formula; symmetry; functional; remark; result
orthorhombic ordered ZnS₀.₅Se₀.₅; Pmmn; PBEsol; -; unit cell volume (8 atoms) 136.7 Å³
C4H9CdCl3N2O; P21/c; r2SCAN+rVV10; -; unit cell volume (80 atoms) 953.6 Å³
orthorhombic HfSnO₄; Pnc2; r2SCAN+rVV10; -; "unit cell volume 143.5 Å³; number of atoms in the cell 12"
aluminum arsenide (AlAs); -; SCAN; -; "cell volume V 182.3 Å³; number of atoms in the cell 8; volume per atom 22.78 Å³"
Cs5CuSb2; R-3m; r²SCAN; -; "volume of the unit cell (hexagonal axes) 1078 Å³; number of formula units Z 3"
Mg2Hg3Zn2Se7; R3m; HSE06; -; "cell volume (hexagonal axes) 1123 Å³; number of formula units Z 3"
tetragonal Co₂Ni₂AlIn₃; I4mm; PBEsol; -; "cell volume 224.2 Å³; number of formula units Z 2; volume per atom 14.02 Å³"
Sn3Si; P3m1; PET-OMat-S (machine-learned potential); -; "unit-cell volume 129.2 Å³; number of formula units Z 1"
rhombohedral K₃Y₃ZrS₈; R3̄m; r2SCAN+rVV10; -; "cell volume V (hexagonal axes) 1191 Å³; number of atoms in the cell 45"
tetragonal Rb₂CaMgSb₂; P4̄m2; LDA; -; "volume of the conventional unit cell 206.5 Å³; number of formula units Z 1"
hexagonal CaZn₉Co₂; P6/mmm; PET-OMat-S (machine-learned potential); doubtful: it relaxed to a cell whose proportions differ from the given one's by over 8%; "volume of the conventional unit cell 191.1 Å³; number of formula units Z 1; volume per atom 15.92 Å³"
tetragonal HfZrTiSiO₈; I4̄; MACE-MPA-0 (machine-learned potential); -; volume of the conventional unit cell (24 atoms) 254.4 Å³